First-principles data

Mg-Ag-Sn compound Mg2AgSn (space group P4/mmm, #123) / r2SCAN meta-GGA / N(E_F) 0.33 per eV per atom
Sc3Hf3TiN8 (space group R-3m) / r2SCAN meta-GGA / N(E_F) 0.11 per eV per atom
yttrium nickel palladium silicide (YNiPdSi2) (space group I-4m2, #119) / r2SCAN meta-GGA / N(E_F) 0.55 per eV per atom
cobalt beryllium germanide (Co3Be2Ge) (space group P-3m1, #164) / r2SCAN meta-GGA / N(E_F) 0.25 per eV per atom
SrCa2MgPd (space group P4/mmm) / r2SCAN meta-GGA / N(E_F) 0.57 per eV per atom
Re3B (space group Cmcm) / r2SCAN meta-GGA / N(E_F) 0.54 per eV per atom
La-Mg-Pd-Pt compound La3Mg3Pd2Pt (space group P-62m, #189) / r2SCAN meta-GGA / N(E_F) 0.79 per eV per atom
Sc-Mg-Fe compound Sc12MgFe6 (space group Im-3, #204) / r2SCAN meta-GGA / N(E_F) 0.99 per eV per atom
Ni-Rh-Zn compound NiRhZn6 (space group Fmmm, #69) / r2SCAN meta-GGA / N(E_F) 0.34 per eV per atom
Sr-Pt-Sn compound Sr2Pt2Sn3 (space group C2/m, #12) / r2SCAN meta-GGA / N(E_F) 0.46 per eV per atom
potassium copper plutonium chloride (K3Cu2PuCl9) (space group C2/m, #12) / r²SCAN+U+rVV10 / N(E_F) 0.29 per eV per atom
Ta-Mn compound Ta5Mn (space group Cmmm, #65) / r2SCAN meta-GGA / N(E_F) 0.96 per eV per atom
actinium cadmium silicide (AcCdSi) (space group Imma, #74) / r2SCAN meta-GGA / N(E_F) 0.51 per eV per atom
V-Ir-Pd compound VIr2Pd (space group Ama2, #40) / r2SCAN meta-GGA / N(E_F) 0.69 per eV per atom
CaC2-type yttrium dicarbide / r2SCAN meta-GGA / N(E_F) 0.25 per eV per atom
silver gold telluride (Ag5AuTe6) (space group P-1, #2) / r²SCAN+rVV10 / N(E_F) 0.34 per eV per atom